First-principles data

1. pyrochlore Y2Ge2O7 in Fd-3m, temperature: 300: Boltzmann equation in r2SCAN lattice thermal conductivity (κ_xx + κ_yy + κ_zz)/3 at 300 K (r2SCAN, BTE) 7.62 W/m·K, smallest principal value of the lattice thermal conductivity tensor at 300 K calculated with the r²SCAN functional 7.60 W/m·K, max-to-min anisotropy ratio of the phonon thermal conductivity at 300 K from r²SCAN BTE calculations 1.00, mean phonon Γ/ω at 300 K (r2SCAN BTE) 2.30 %, coherence fraction κ_C/(κ_P + κ_C) at 300 K from r2SCAN BTE calculations 7.70 %
2. Sr2CuZnGa2 intermetallic in Ibam: r²SCAN absorptive part of the interband relative permittivity at 0.5 eV 39, absorptive part of the interband relative permittivity at 0.75 eV 19, absorptive part of the interband relative permittivity at 1 eV 18, absorptive part of the interband relative permittivity at 1.25 eV 15, absorptive part of the interband relative permittivity at 1.5 eV 14, absorptive part of the interband relative permittivity at 2 eV 21
3. Se2S in C2, hole transport: HSE06+SOC S at carrier concentration 1e+18 cm⁻³ and T = 300 K 598 μV/K, S at carrier concentration 1e+19 cm⁻³ and T = 300 K 400 μV/K, S at carrier concentration 1e+20 cm⁻³ and T = 300 K 206 μV/K, S at carrier concentration 1e+21 cm⁻³ and T = 300 K 57 μV/K
4. Sn6PdSe2 (tin palladium selenide) in P-62m: SCAN DOS near E_F (about ±0.2 eV) 0.388 states/eV per atom
5. trirutile zinc tantalate: GW (G0W0@r2SCAN) computed minimum direct band gap 4.77 eV, renormalisation factor Z at the valence-band maximum 0.75, QP weight at the CBM 0.81, bandgap calculated with spin–orbit coupling (SOC) 4.75 eV, computed lowest direct bandgap including spin-orbit interaction 4.75 eV; vs measured: ZnTa2O6 (Pbcn): band gap 4.36 eV
6. GeSiC in Imm2, +1.5% uniaxial strain along [100]: GFN1-xTB (tight binding) strain-induced change in total energy 1.885 meV atom⁻¹, uniaxial stress σ (positive in tension) 2.827 GPa
7. NaTlMg2F6 in P4/mmm: r²SCAN electron mass m* in the basal (ab) plane 0.45 m₀, effective mass of electrons along the crystallographic c axis 2.4 m₀
8. Al0.1875Ga0.8125N/Al0.0625Ga0.9375N heterojunction, pseudomorphic on Al0.1875Ga0.8125N(0001): HSE06+SOC (remark: this method failed a lab check: barrier for holes) valence band offset (Al0.1875Ga0.8125N relative to Al0.0625Ga0.9375N) -0.0930 eV
9. B2 ZrRu in Pm-3m, electrons: HSE06+SOC S at carrier concentration 1e+18 cm⁻³ and T = 900 K 12 μV/K, S at carrier concentration 1e+19 cm⁻³ and T = 900 K 12 μV/K, S at carrier concentration 1e+20 cm⁻³ and T = 900 K 11 μV/K, S at carrier concentration 1e+21 cm⁻³ and T = 900 K 10 μV/K
10. KGdBeF6 (potassium gadolinium beryllium fluoride) in P2_1/m: r²SCAN Gd magnetic moment 6.87 μ_B
11. CaCu2Ge2 (calcium copper germanide) in I4/mmm, (112) surface plane: r²SCAN specific surface energy 1.0 J/m²
12. InGaSe2 (indium gallium selenide), atomically thin sheet, 180°-twisted bilayer with Se in the hollow position: HSE06+D3(BJ) computed E_g (direct) 1.916 eV
13. Mg2Pt4Pd2B (magnesium platinum palladium boride) in I4/mmm, (101) surface plane, 18.6 Å thick: v2-sregTM work function 5.0 eV
14. MgPt3 in Pm-3m, neutral Mg vacancy: r²SCAN net magnetic moment of the vacancy supercell relative to the pristine supercell 0.00 μ_B
15. K4AuBr3 (potassium gold bromide) in Cmmm: r2SCAN+SOC valence-band spin-splitting energy 0.00 meV, valence-band spin-splitting constant 0.00 eV Å, spin splitting of the conduction band 0.00 meV, spin-splitting parameter α of the conduction band 0.00 eV Å
16. TiRuFeGe (titanium ruthenium iron germanide) in F-43m, neutral Ti-site vacancy (VTi), 32 atoms/cell: r2SCAN+rVV10 (remark: doubtful) total magnetic moment per cell 4.094 μ_B, maximum local spin moment 1.994 μ_B
17. anatase TiO2 in I41/amd, Y on Ti's site next to interstitial H: HSE (remark: shallow levels aren't counted) highest stable charge state 1 e, lowest stable q 0 e
18. Sc5Rh2 in C2/c: r²SCAN ⟨V_Bader⟩(Sc) 14.7 Å³, ⟨V_Bader⟩(Rh) 37.0 Å³
19. Tc6C2N in P-62m, rich: C: r²SCAN surface energy γ of the lowest-energy face in its most stable termination at the carbon-rich limit 1.90 J/m²
20. IrAuZn2 intermetallic in P4/mmm: r²SCAN formation energy per atom -0.2 eV atom⁻¹
21. Sc5Mn in C2/m: r²SCAN elastic stiffness C44 46.2 GPa, elastic stiffness C55 35.1 GPa, elastic stiffness C66 45.0 GPa, elastic stiffness C15 -11.9 GPa, elastic stiffness C25 -4.2 GPa, elastic stiffness C35 16.5 GPa
22. PtGeTe4 in C2/m: HSE bandgap calculated with spin–orbit coupling (SOC) 0.00 eV
23. LaBi2O6 in P-31m: r²SCAN absorptive part of the interband relative permittivity at 3 eV 1.6, absorptive part of the interband relative permittivity at 5 eV 1.9
24. Au3In2Sn2 intermetallic in C2/m, 119Sn Mössbauer parameters: r²SCAN Sn Mössbauer shift δ (w.r.t. CaSnO3 or SnO2) 2.42 mm/s, quadrupole splitting ΔE_Q of Sn 1.07 mm/s, Sn-site V_zz -11.7 ×10²¹ V/m², EFG asymmetry parameter η at the Sn site 0.79
25. Ba2In intermetallic in I4/mmm: r²SCAN closest Ba–In contact distance 3.64 Å
26. Fm-3m PbS(110) on Pbam Bi2Al4O9(100): r2SCAN+rVV10 with HSE06 band edges valence band offset (PbS relative to Bi2Al4O9) 2.66 eV, conduction band offset (PbS relative to Bi2Al4O9) -0.759 eV
27. AgBiPdSe3 in P212121: r2SCAN+rVV10 closest Pd–Se contact distance 2.44 Å, closest Ag–Se contact distance 2.60 Å, closest Bi–Se contact distance 2.76 Å
28. Na2LiScCl6 (sodium lithium scandium chloride) in R3: r²SCAN closest Sc–Cl contact distance 2.48 Å, closest Li–Cl contact distance 2.51 Å, closest Na–Cl contact distance 2.75 Å
29. VCsSbI6 in P312: r2SCAN+U+rVV10 Weiss constant θ -2.8 K
30. johachidolite AlCaB3O7, negative charge carriers (e⁻): HSE06+SOC S at carrier concentration 1e+18 cm⁻³ and T = 600 K -563 μV/K, S at carrier concentration 1e+19 cm⁻³ and T = 600 K -366 μV/K, S at carrier concentration 1e+20 cm⁻³ and T = 600 K -182 μV/K, S at carrier concentration 1e+21 cm⁻³ and T = 600 K -63 μV/K
31. HfNpN2Te in P2_1/m: r²SCAN magnetic moment 0.0 Bohr magnetons per atom
32. BaPd2Al2 intermetallic in I4/mmm: r²SCAN average Ba Bader charge 1.24 e, average Pd Bader charge -2.18 e, average Al Bader charge 1.56 e